Calculated properties

Crystal, Space group, System, Method, Remark, Result
Ge4 Mn1 Ni1 Y2, "Amm2, no. 38", -, r2SCAN meta-GGA, -, ρλ product along the least favorable axis 36.1 ×10⁻¹⁶ Ω m²
Re3Zr on amorphous SiO2, -, -, r2SCAN with HSE06 band edges, a learned potential made the glass; doubtful, p-type SBH 5.42 eV
Ag2 Al2 La1, "P4/nmm, no. 129", -, r2SCAN meta-GGA, -, interband contribution to ε2 at 3 eV 6.4; interband contribution to ε2 at 5 eV 8.4
lautite (CuAsS), -, at T = 600 K, r2SCAN meta-GGA, -, κph 3.8 W/m·K; phonon thermal conductivity of the isotopically pure crystal 3.8 W/m·K; κL at 100 nm grain size 2.3 W/m·K; phonon thermal diffusivity Dph 1.8 mm²/s; volumetric heat capacity at constant volume 2.10 MJ/(m³ K); anharmonic phonon linewidth as a percentage of phonon frequency (weighted by heat capacity) 5.2